Computed values

At the HSE06 level, Cs2CuSe2 in C2/m, monoclinic shows a computed VBM–CBM gap of 0.00 eV.
At the HSE06 level, C13H13ClCuN2O2 in P-1, triclinic shows a computed VBM–CBM gap of 2.35 eV.
At the GLLB-SC level, CdZn3SSe3 in Cm shows a computed VBM–CBM gap of 2.05 eV.
At the HSE06 level, C10H14B2Cl4N2O4Pd in P-1, triclinic shows a computed VBM–CBM gap of 3.32 eV.
According to HSE06, ZnMoN2 in P6_3mc, hexagonal has a computed VBM–CBM gap of 0.55 eV.
At the r2SCANh level, Cu24P7NSe16S16 in Cm, monoclinic shows a computed VBM–CBM gap of 0.73 eV.
At the MS1 level, the (110) facet of ordered W0.25Mo0.75 in Fm-3m, cubic (slab thickness = 6.7 Å) shows a computed VBM–CBM gap of 0.00 eV.
At the r2SCAN+rVV10 level, YAgTe2 in P-42_1m, tetragonal shows a computed VBM–CBM gap of 1.07 eV.